First-principles data

Q: What does r²SCANh give for CuSO4 (C2/c)?
A: The total magnetic moment is 0.00 μB/formula unit.

Q: What does r²SCAN+rVV10 give for rubidium potassium gold phosphide (RbK2Au3P2) (No. 166)?
A: The magnetic moment per formula unit is 0.00 μB.

Task: estimate the r2SCAN meta-GGA result for Hf2TiO3 (P-62m).
Answer: total spin moment per formula unit 0.00 μB

Q: What does r²SCAN+U give for CuSbF7 (Imma)?
A: The total spin moment per formula unit is 0.00 μB.

Task: estimate the optB86b-vdW result for magnesium manganese phosphide (MgMnP) (No. 129) (remark: other calculations of this phase find no net moment).
Answer: net magnetic moment 2.11 μB/formula unit

Q: What does r²SCAN+U give for nickel cobalt oxide (NiCo2O3) (No. 164)?
A: The total spin moment is 0.00 μB/formula unit.

Q: What does r²SCANh give for MnGeBr4 (No. 12) (remark: other calculations of this phase find no net moment)?
A: The magnetic moment is 5.00 μB/formula unit.

Q: What does revPBE0 give for copper nickel tin oxide (Cu2NiSnO4) (No. 10) (remark: other calculations of this phase find no net moment)?
A: The net moment per formula unit is 2.0 μB.